First-principles data

## Zr3Rh2PdZn2Al (space group Amm2)
r2SCAN results
average imaginary part of the interband relative permittivity (800–2500 nm): 39

## dinickel orthosilicate spinel, -1.5% equibiaxial strain in (111)
PBEsol+SOC results
net magnetization: 0.57 μB/atom

## TiFe2Cr (space group P4/mmm)
PBEsol results
remark: without LO-TO splitting
top zone-centre optical mode: 317 1/cm

## Sr2ZrGeO6 (space group Fm-3m), electrons
r²SCAN with spin–orbit coupling results
highest power factor normalised by the relaxation time at 300 K with a Seebeck coefficient of magnitude no less than 100 microvolts per K: 12 ×10¹⁰ W/(m K² s)

## TeO2 (tellurium(IV) oxide) (space group C2/c), 300 K
r²SCAN+rVV10 results
median phonon group velocity (heat-carrying modes, minimum-κ direction): 1.2 km s⁻¹
median lifetime of the phonons responsible for heat conduction along the hardest heat-flow direction: 11 ps

## Ca2Ir3AuGa4 (space group P-4m2)
r2SCAN results
K_0: 124 GPa

## LaTi2Ga4 (space group I4/mmm)
r2SCAN results
net magnetization: 0.00 μB/atom

## interface of zinc oxide with MgZnO (25% Mg) on ZnO(0001)
HSE06 with spin–orbit coupling results
conduction band discontinuity ΔE_c (positive if higher in the second layer): 0.335 eV
calculated band gap E_g of the first layer: 2.47 eV
calculated band gap E_g of the second layer: 3.04 eV